Calculated properties

crystal & space group & system & functional & remark & result \\
\hline
monoclinic Ba₂ZnAsN & P2₁/m, no. 11 & - & r²SCAN+rVV10 & - & calculated E_gap 0.87 eV \\
rhombohedral Cu₂RuCl₆ & R3̄, no. 148 & - & r²SCAN+rVV10 & - & net magnetisation M of the isolated layer 2 μB per formula unit; single-layer thickness (outermost atoms, center to center) 2.75 Å; strain ε of the layer when freed from the bulk 0.4 %; d_interlayer (bulk) 5.68 Å; distance of closest approach between atoms of different layers 3.50 Å \\
orthorhombic Cs₂PdTe₂ & Immm, no. 71 & - & PET-OMAD-S (machine-learned potential) & - & arithmetic mean of the Voigt and Reuss shear moduli 7.42 GPa; Hill-averaged Young's modulus 19.93 GPa; Poisson's ratio νH in the Hill approximation 0.343; polycrystalline longitudinal sound velocity 2.353 km/s; S-wave velocity of the polycrystalline material 1.149 km/s; Debye temperature from elastic wave velocities 115.2 K \\
Cs2RbSn2Br7 & I4/mmm & - & r²SCAN+rVV10 & - & number of electrons in occupied 5p states per Cs atom 6.0; cesium 5p band centre (filled states only, valence band top at zero) -9.12 eV; number of electrons in occupied 4p states per Rb atom 6.0; rubidium 4p band centre (filled states only, valence band top at zero) -12.07 eV; number of electrons in occupied 5s states per Sn atom 1.9; tin 5s band centre (filled states only, valence band top at zero) -6.11 eV \\
monoclinic zirconium molybdate & C2/m, no. 12 & Moᵢ & r²SCAN+rVV10 with HSE06 band edges & further charges may be stable & FWHM at 300 K of the luminescence from electron capture by a centre of charge +5 0.69 eV \\
tetragonal Ca₅Au₂Ge & I4/mcm, no. 140 & - & DFT (r2SCAN) & - & number of electrons in occupied 5d states per Au atom 9.8; DOS-weighted average of E − EF over occupied Au 5d states -4.92 eV; number of electrons in occupied 4s states per Ge atom 1.8; DOS-weighted average of E − EF over occupied Ge 4s states -7.88 eV; number of electrons in occupied 4p states per Ge atom 4.3; DOS-weighted average of E − EF over occupied Ge 4p states -1.60 eV \\
3R-molybdenum ditelluride & - & - & r²SCAN + SOC & The undoped crystal's own electrons and holes change the coefficient by 10 μV/K or more up to 10¹⁹ per cm³ at 900 K, and the second set's often at heavier doping and lower temperature too. Those values hang on the gap, and on giving electrons and holes the same relaxation time. r2SCAN usually makes a gap too narrow. HSE06 gives these bands a gap of 1.18 eV & Seebeck coefficient Sa of the undoped material at 600 K -156 uV/K; Seebeck coefficient Sa of the undoped material at 900 K -55 uV/K; intrinsic Scc(600 K) -525 uV/K; intrinsic Scc(900 K) -431 uV/K \\
film of MgO(100) [Fm3̄m] on YN(100) [Fm3̄m] & - & - & r²SCAN+rVV10 & - & work of interfacial separation 0.610 J/m2; shortest nearest-neighbor distance across the interface 2.47 Å; interface dipole barrier -0.195 eV \\
orthorhombic CoNiAs & Pnma, no. 62 & - & DFT (r2SCAN) & - & bare intraband plasma frequency ħω_p 1.81 eV; minimum principal-axis bare plasma energy ħω_p,min 1.66 eV; lowest plasmon excitation energy 21.02 eV; absorptance averaged over the solar spectrum in the opaque limit 45 %; visible transmittance T_vis at a film thickness of 10 nm 22 %; width of the energy range where the principal components of Re ε differ in sign 0.00 eV \\
GaN(110) [F4̄3m] grown on ZnSnO₃(112̄0) [R3c] & - & - & r²SCAN+rVV10 with HSE06 band edges & - & valence-band edge of the film above that of the substrate 0.95 eV; conduction-band edge of the film above that of the substrate 0.81 eV \\
monoclinic FeAs₃ & C2/c, no. 15 & - & DFT (r2SCAN) & - & largest local moment 1.04 μB; net magnetization 0.00 T; energy change from FM to the most stable non-FM ordering -35 meV per magnetic atom \\